Calculated properties

According to r²SCAN+rVV10, O7 Si4 Te1 (Cm) has a net magnetic moment of 0.00 μB per formula unit. According to r²SCAN+rVV10, SrScSbTe (P4/mmm) has a total magnetic moment per formula unit of 0.00 μB. At the DFT-r2SCAN level, Sc4FeCoSi4 (Cm) shows a total spin moment of 0.00 μB per formula unit. At the DFT-r2SCAN level, Lu2 N3 Zr1 (P6_3/mmc) shows a magnetic moment per formula unit of 0.00 μB. At the DFT-r2SCAN level, Al5 O12 Tl3 (Ia-3d) shows a magnetic moment per formula unit of 0.00 μB. At the DFT-r2SCAN level, Al2 Fe1 Ta1 (P3m1) shows a total spin moment of 2.03 μB per formula unit. According to optB88-vdW, B1 Co2 La1 Sn2 (P4/mmm) (remark: another spin order may be lower) has a net magnetic moment of 1.50 μB per formula unit. At the DFT-r2SCAN level, Br1 Cl1 Ge1 S1 (Pna2_1) shows a total spin moment of 0.00 μB per formula unit. According to r²SCAN+U, cobalt orthosilicate (Fd-3m) has a total spin moment per formula unit of 6.00 μB. At the r²SCAN+U level, Co2 Cs3 Fe3 O10 (C2) shows a total magnetic moment of 0.00 μB per formula unit. According to DFT-r2SCAN, Ag1 Ca1 F6 K2 (P4/mmm) has a magnetic moment per formula unit of 0.00 μB. According to DFT-r2SCAN, Ga1 Ge1 P1 (P3m1) has a total magnetic moment per formula unit of 0.00 μ_B. According to DFT-r2SCAN, Rh1 Sb1 V1 (F-43m) (remark: other calculations of this phase find no net moment) has a magnetic moment of 1.00 μB/formula unit. According to DFT-r2SCAN, Ba2 H3 La2 O9 Ti4 (P6_3/mmc) has a net magnetic moment of 1.05 μB per formula unit. At the r²SCAN+rVV10 level, T2-MgAl2C2 shows a total magnetic moment per formula unit of 0.00 μ_B. According to DFT-r2SCAN, F1 N1 Ta1 (Cc) has a total magnetic moment per formula unit of 0.00 μ_B. At the DFT-r2SCAN level, CuHg2InSe4 (I-42m) shows a total spin moment of 0.00 μB per formula unit. At the DFT-r2SCAN level, Gd1 Na1 O4 Ti1 (Pbcm) shows a magnetic moment of 0.00 μB/formula unit. At the DFT-r2SCAN level, HfPt12Pb3 (P4/mmm) shows a total magnetic moment per formula unit of 0.00 μB. According to r²SCAN+U, Sr3CrF8 (Immm) has a magnetic moment per formula unit of 0.00 μB. At the DFT-r2SCAN level, Mo1 O6 Tl2 (P321) shows a total spin moment of 0.00 μB/formula unit. According to DFT-r2SCAN, Zn2Co3MoS8 (P-43m) has a total magnetic moment per formula unit of 0.00 μ_B. According to DFT-r2SCAN, Al2 Nb1 Ti2 (Cmmm) has a total magnetic moment per formula unit of 0.00 μ_B. According to r²SCAN+rVV10, Na1 O6 Rb1 Ta2 (P4/mmm) has a net magnetic moment of 0.00 μB per formula unit. At the DFT-r2SCAN level, As1 La3 S2 (Immm) shows a magnetic moment of 0.00 μB per formula unit. At the sX-LDA level, S1 Se5 Sn2 V1 (P3m1) (remark: another spin order may be lower) shows a total magnetic moment of 1.39 μB per formula unit. According to r²SCAN+rVV10, C1 F6 N1 S3 Sb1 (P-1) (remark: the magnetic order is undecided) has a net moment of 1.00 μB/formula unit. According to DFT-r2SCAN, H2 Pd1 Zr2 (I4/mmm) has a magnetic moment of 0.00 μB per formula unit. At the r²SCAN+D4 level, Bi2 Cl3 La1 O3 (P2_1/m) shows a net magnetic moment of 0.00 μB per formula unit. At the DFT (LDA) level, Fe2Ni (I4/mmm) shows a magnetic moment of 5.61 μB per formula unit. At the r²SCAN+rVV10 level, Al1 C1 Mn3 (Pm-3m) (remark: other calculations of this phase find no net moment) shows a magnetic moment of 9.34 μB/formula unit. At the DFT-r2SCAN level, Ca2 Cu3 Na1 Sb3 (Pnma) shows a magnetic moment of 0.00 μB/formula unit.